Crystal & Space group & Case & Functional & Remark & Result \\
\hline
CdTe & P6$_{4}$22, hexagonal & interstitial Te ($\mathrm{Te_{i}}$) & hybrid DFT (HSE06) & - & transition level above valence band (+2/0) 0.17 eV; transition level below conduction band (+2/0) 0.75 eV \\
Zr$_{4}$N$_{5}$ & I4/m, tetragonal & - & DFT (r2SCAN) & - & elastic constant (C16) -14.7 GPa \\
La$_{2}$NiIrGe$_{4}$ & Amm2, orthorhombic & - & DFT (r2SCAN) & - & states at the Fermi level 0.47 per eV per atom \\
Y$_{2}$Pt$_{3}$Zn & R-3m, rhombohedral & - & MACE-MPA-0 (machine-learned potential) & without LO-TO splitting & top optical phonon 231 cm⁻¹ \\
NbV$_{2}$Ga & P4/mmm, tetragonal & - & DFT (r2SCAN) & - & largest spin moment within a sphere 1.82 μB \\
LaAsO3 & P21/m & - & DFT (r2SCAN) & - & strongest infrared line 630 cm-1; strongest infrared line's intensity 812 km/mol; total infrared intensity 3802 km/mol; highest polar longitudinal frequency 762 cm-1 \\
MgBe2Te3 & Cc & Te vacancy, site 4a at 0.36 0.23 0.63 & r2SCAN+rVV10 with HSE06 band edges & further charges may be stable & transition level above valence band (+2/+1) 1.22 eV; transition level below conduction band (+2/+1) 1.54 eV; transition level above valence band (+1/0) 1.35 eV; transition level below conduction band (+1/0) 1.41 eV; transition level above valence band (0/-1) 2.38 eV; transition level below conduction band (0/-1) 0.38 eV \\
ZnSc$_{2}$VO$_{6}$ & P1, triclinic & - & r2SCAN+U & - & nearest neighbours (V–O) 1.77 Å; nearest neighbours (Zn–O) 1.97 Å; nearest neighbours (Sc–O) 2.04 Å \\
Cd$_{3}$SSe$_{2}$ & C2/m, monoclinic & - & DFT-PBEsol & - & volume 21 Å³ per atom \\
Mg$_{2}$PtCu & Fm-3m, cubic & - & DFT (r2SCAN) & - & volume 15 Å³ per atom \\
Ca$_{4}$Sb$_{2}$O$_{9}$ & P-3c1, trigonal & - & DFT (r2SCAN) & - & bulk modulus 121 GPa \\
CoNiB2 & C2/m & - & LAK & doubtful: it includes the strain energy of another functional's geometry & energy of formation -0.1 eV per atom \\
Ta$_{4}$CoSi & P4/mcc, tetragonal & - & DFT (r2SCAN) & - & permittivity at 633 nm (ε1) 8.0; permittivity at 633 nm (ε2) 25 \\
LaTcSi & P4/nmm, tetragonal & - & DFT (r2SCAN) & - & mean interband ε2 from 800 to 2500 nm 35 \\
Al$_{3}$Hf electrode on a-SiO$_{2}$ & - & - & r2SCAN with HSE06 band edges & a learned potential made the glass; doubtful & hole barrier 5.26 eV \\
BeZnS$_{2}$ & R3m, rhombohedral & - & DFT-PBEsol & - & theoretical smallest direct gap 3.201 eV \\
In$_{4}$Al$_{3}$As$_{4}$Sb$_{3}$ & Cm, monoclinic & - & DFT (r2SCAN) & - & lattice constant a 7.497 Å; lattice constant b 4.323 Å; lattice constant c 25.02 Å \\
Hf$_{4}$NiPt$_{3}$ & Pm, monoclinic & - & DFT (r2SCAN) & - & shear modulus 53.2 GPa; Young's modulus 145 GPa; Poisson ratio 0.37; density 15.6 g/cm³; hydrostatic bulk modulus 180 GPa; universal anisotropy index 0.82 \\
Au$_{3}$Ge$_{2}$Sb$_{2}$ & P-1, triclinic & - & DFT (r2SCAN) & - & width of hyperbolic range 0.00 eV; mean interband ε2 from 800 to 2500 nm 82 \\
Rh3Ni3Cu2Al8 & P4/mmm & - & DFT (r2SCAN) & - & density of states within about 0.4 eV of the Fermi level 0.364 states/eV per atom; shear modulus (Hill average) 84.75 GPa; Young's modulus (Hill average) 219.5 GPa; elastic constant C11 314.8 GPa; elastic constant C12 73.07 GPa; elastic constant C13 148.0 GPa \\
YSc$_{2}$N$_{3}$ & P-3m1, trigonal & at 300 K & DFT (r2SCAN) & - & frequency below which heat is carried (50%) 116 cm-1; frequency below which heat is carried (90%) 340 cm-1 \\
(0001)-oriented MnNiAs surface & P-62m, hexagonal & terminated by Ni$_{3}$As$_{2}$ over Mn$_{3}$As & DFT (r2SCAN) & - & work function 5.1 eV \\
ZrTa2Ru6In3 & Cmmm & - & N12 & - & density of states within about 0.4 eV of the Fermi level 0.255 states/eV per atom; energy of mixing from TaRu2In and ZrRu2In in the P4/mmm structure -21.12 meV/atom \\
BaFe$_{2}$OS$_{2}$ & Pmmn, orthorhombic & - & DFT (r2SCAN) & - & highest phonon frequency 657 cm-1; mean phonon frequency 218 cm-1; Debye temperature of the mean phonon frequency 418 K; widest phonon gap 141 cm-1; zero point energy 40.5 meV/atom; isochoric specific heat at 298 K 0.406 J/(g K) \\